First-principles data

At the DFT (r2SCAN) level, In$_2$AlP$_2$As (P3m1) (+1.6% biaxial strain in the (0001) plane) shows an average volume per atom of 25 Å^3/atom. At the DFT (r2SCAN) level, Sc$_2$PtGa$_3$ (P3m1) shows a ħω_p (intraband, unscreened) of 3.03 eV, a smallest principal Drude plasma energy ħω_p of 2.62 eV, a lowest plasmon frequency of 14.39 eV, a solar absorptance of an opaque sample of 47 %, a daylight transmission at 10 nm thickness of 18 % and a spectral width of the hyperbolic regime of 0.00 eV. At the DFT (r2SCAN) level, Zr$_6$NbRh$_5$ (Immm) shows a real part ε$_1$ of the complex permittivity for 633 nm light of -5.8 and an ε$_2$ at 633 nm of 23. At the DFT (r2SCAN) level, LaCuIn (P$\bar{6}$2m) shows a critical temperature T$_c$ (Coulomb pseudopotential μ* = 0.10) of 0.26 K and a critical temperature T$_c$ (Coulomb pseudopotential μ* = 0.16) of 0.00 K. According to r2SCAN+rVV10, TlMgCl3 (Pnma) has a minimum magnesium–chlorine bond distance d$_{min}$ of 2.42 angstrom and a minimum thallium–chlorine bond distance d$_{min}$ of 3.17 angstrom. At the r2SCAN + SOC level, negative charge carriers (e⁻) in ThOs$_4$As$_{12}$ (Im$\bar{3}$) (remark: The undoped crystal's own electrons and holes change the coefficient by 10 μV/K or more up to 10¹⁹ per cm³ at 600 K and up to 10²⁰ at 900 K, and the second set's often at heavier doping and lower temperature too. Those values, of which some even have their sign reversed, hang on the gap, and on giving electrons and holes the same relaxation time. r2SCAN usually makes a gap too narrow. HSE06 gives these bands a gap of 0.65 eV) shows a S at carrier concentration 1e+18 cm⁻³ and T = 900 K of 185 μV/K, a S at carrier concentration 1e+19 cm⁻³ and T = 900 K of 1 μV/K, a S at carrier concentration 1e+20 cm⁻³ and T = 900 K of -373 μV/K and a S at carrier concentration 1e+21 cm⁻³ and T = 900 K of -206 μV/K. At the r2SCAN+rVV10 level, non-crystalline Si–Al–Zr–O–N (26.1 at.% Si, 7.6 at.% Al, 4.2 at.% Zr, 42.9 at.% O and 19.3 at.% N) (remark: a learned potential made the glass) shows an average Al Born effective charge Z* of 2.80 e, an average N Born effective charge Z* of -2.23 e, an average O Born effective charge Z* of -1.90 e, an average Si Born effective charge Z* of 3.28 e and an average Zr Born effective charge Z* of 4.33 e. At the r2SCAN+rVV10 level, Tl9ThTe6 (I4/m) shows a maximum ρλ over the transport axes of 59.0 ×10⁻¹⁶ Ω m². At the DFT (r2SCAN) level, SrMgZnF6 (P-31c) shows a stiffness coefficient c$_{11}$ of 122 GPa, a stiffness coefficient c$_{12}$ of 62.1 GPa, a stiffness coefficient c$_{13}$ of 56.4 GPa, a stiffness coefficient c$_{33}$ of 88.3 GPa, a stiffness coefficient c$_{44}$ of 40.9 GPa and a stiffness coefficient c$_{15}$ of 14.5 GPa. At the PET-MAD-S 1.6 (machine-learned potential) level, Cu2Ga2SeTe3 (Cm) shows an average volume per atom of 26 Å^3/atom. According to r2SCAN+rVV10, C2/c GdNbO4(010) on P21/c La2SiO5(100) has a work of separation W$_{sep}$ of 1.11 J m-2, a d$_{min}$ (film–substrate) of 2.37 angstrom and an interface dipole of 1.53 eV. At the DFT (r2SCAN) level, TaNb$_{12}$Rh$_3$ (Pmmm) shows a CIE 1976 lightness of 85, an a* coordinate in CIELAB color space of -1, a CIELAB b* of 2 and a colour coordinate C* (CIELAB) of 2. At the r2SCAN+rVV10 shifted to the HSE06 gap level, Dy$_3$TmS$_6$ (R$\bar{3}$) shows an ordinary index n$_o$ at 589 nm (E ⊥ c) of 2.47 and an index of refraction for c-polarized light (589 nm) of 2.43. At the DFT (r2SCAN) level, Sr$_2$PdZn$_5$ (Cmcm) shows a maximum ρλ over the transport axes of 23.0 ×10⁻¹⁶ Ω m². At the r2SCAN+rVV10 with HSE06 band edges level, Fm-3m K2Te(110) on Fd-3m MgAl2O4(110) shows a valence band step from MgAl$_2$O$_4$ to K$_2$Te of 1.98 eV and a conduction band step from MgAl$_2$O$_4$ to K$_2$Te of -2.51 eV. According to DFT (r2SCAN), RbZnSbCl6 (P312) has an enthalpy of formation of -1.4 eV atom⁻¹.